With DFT (r2SCAN), we obtain for Na2AgAuSe2 [C2/m, #12] a unit-cell volume of 319.7 Å³ and a number of formula units Z of 2.

With HSE12s+SOC, we obtain for Hf3C2F [P-3m1, #164] a unit-cell volume (6 atoms) of 79.77 Å³ and a volume per atom of 13.30 Å³.

With MS-B86bl, we obtain for AuCu3 [R-3m, #166] a unit-cell volume (hexagonal axes) of 154.4 Å³ and a number of formula units Z of 3.

With optB88-vdW, we obtain for TaNbCN [R3m] a unit-cell volume (hexagonal axes) of 133.0 Å³, a number of atoms in the cell of 12 and a volume per atom of 11.08 Å³.

With PET-OMat-S (machine-learned potential), we obtain for CdZnTe2 [P3m1] a unit-cell volume (12 atoms) of 394.7 Å³.

Calculations on NaCuHgSiS4 [I-4, #82] with PET-MAD-S 1.6 (machine-learned potential) yield a unit-cell volume of 344.5 Å³ and a number of formula units Z of 2.

Calculations on CrFe4 [I4/mmm, #139] with TM (remark: doubtful) yield a unit-cell volume (Z = 2) of 111.4 Å³.

With PET-MAD-S 1.6 (machine-learned potential), we obtain for In2GaAs3 [P3m1] a unit-cell volume of 159.5 Å³, a number of formula units Z of 1 and a volume per atom of 26.58 Å³.

With r2SCANh, we obtain for PdIn14Ge6S28 [P-1, #2] a unit-cell volume of 1127 Å³ and a number of formula units Z of 1.

Calculations on Y3CHSe2 [P6_3/mmc, #194] with DFT (r2SCAN) yield a unit-cell volume of 262.5 Å³ and a number of formula units Z of 2.

Calculations on MnCr2O4 [Fd-3m] with r2SCAN+rVV10 yield a unit-cell volume (Z = 8) of 590.8 Å³ and a volume per atom of 10.55 Å³.

Calculations on KAlSe2 [I-42d, #122] with hybrid DFT (HSE06) yield a unit-cell volume of 465.0 Å³ and a number of formula units Z of 4.

With DFT (r2SCAN), we obtain for Cr2NiB2 [Immm, #71] a unit-cell volume of 90.80 Å³, a number of formula units Z of 2 and a volume per atom of 9.080 Å³.

With rev-vdW-DF2, we obtain for LiH3O2 [C2/m, #12] a unit-cell volume (24 atoms) of 180.9 Å³.

Calculations on BiCu31O48 [R3] with r2SCAN+U yield a unit-cell volume (hexagonal axes, 240 atoms) of 2304 Å³.

With PBE+D3(BJ), we obtain for Sb4Se3SI4 [Pm, #6] a unit-cell volume (Z = 1) of 363.1 Å³.